{"formula": "Ca4H6BrCl", "sg": "C2/m", "xc": "HSE06", "calculated band-gap energy [eV]": 2.61}
{"formula": "tellurantimony (Sb2Te3)", "case": "tellurium on the antimony site (Te_Sb), in the growth that favours it most", "xc": "r2SCAN+rVV10 with HSE06 band edges", "midgap formation energy [eV]": 0.49}
{"formula": "CuTlNaCl6", "sg": "C2", "xc": "r2SCAN+rVV10", "ΔE to next VB (same spin) [eV]": 0.22}
{"formula": "AuAsO4", "sg": "C2/c", "xc": "r2SCAN", "1D u_rms(Au) at 0 K [angstrom]": 0.032, "1D u_rms(As) at 0 K [angstrom]": 0.037, "1D u_rms(O) at 0 K [angstrom]": 0.061}